Computed values

tetragonal Ba2Gd2O5 [P4mm, tetragonal]
functional: r2SCAN
effective mass of electrons: 0.77 mₑ

triclinic CdGe2O5 [P-1, triclinic]
functional: r2SCAN+rVV10
shear elastic modulus: 68 GPa
Young's modulus: 177 GPa

monoclinic silver thiocyanate, holes
functional: HSE06+SOC
maximum power factor divided by relaxation time at 300 K: 7.3 ×10¹⁰ W/(m K² s)
maximum power factor divided by relaxation time at 600 K: 17 ×10¹⁰ W/(m K² s)
maximum power factor divided by relaxation time at 900 K: 25 ×10¹⁰ W/(m K² s)

rhombohedral ordered In0.5Al0.5N [R-3m, rhombohedral], +0.8% (11-20) biaxial strain
functional: LDA
strain energy Es: 2.031 meV atom⁻¹
average in-plane stress (σxx + σyy)/2 (tensile > 0): 3.856 GPa

trigonal Pt2Se10Sn2Ti [P3m1, trigonal], neutral Sn-site vacancy (site 1 of 2), 45-atom host supercell
functional: SOGGA
remark: doubtful
total spin magnetic moment of the cell: 0.180 μ_B
largest atomic spin magnetic moment: 0.032 μ_B

TlAgHgBr4 [P21/m]
functional: r2SCAN+rVV10
V/N: 29 Å³ per atom

orthorhombic barium yttrium oxide [Pnma, orthorhombic]
functional: r2SCAN0, of the electrons alone, at long wavelengths
optical birefringence: 0.024
real part of the refractive index: 1.911

rhombohedral Be2Cl8RbU [R-3, rhombohedral]
functional: r2SCAN+U
Be–Cl nearest-neighbor distance: 1.93 Å
U–Cl nearest-neighbor distance: 2.79 Å
Rb–Cl nearest-neighbor distance: 3.63 Å